Calculated properties

With N12, we obtain for the (100) surface of CaAg3In in I4mm (d_slab = 4.1 Å) a WF of 3.2 eV.
With r²SCAN+rVV10, we obtain for the (20-1) surface of Ti2TeSe6 in C2/m (terminated by 3 Se over Ti2Te) a WF of 5.4 eV.
Calculations on the (10-17) surface of HfTi2Nb4Mo in R-3m with PBEsol yield a WF of 3.8 eV.
With r²SCAN, we obtain for the (310) surface of A15 Mo3Al a WF of 4.4 eV.
Calculations on the (311) surface of Ta8CN7 in Fm-3m (ending in half a plane of Ta over CN3, 4 Ta and 4 N) with r²SCAN yield a WF of 4.0 eV.
Calculations on the (101) surface of MnGaAl in P42/mmc (ending in half a plane of Mn over 2 Al) with r²SCAN yield a WF of 4.2 eV.
With r²SCAN, we obtain for the (100) surface of YbPdIn2 in Cmcm (terminated by YbPdIn2 over YbPdIn2) a WF of 3.9 eV.
Calculations on the (10-11) surface of MnIn4SnS8 in R3m (terminated by Sn over S) with r²SCAN yield a WF of 5.5 eV.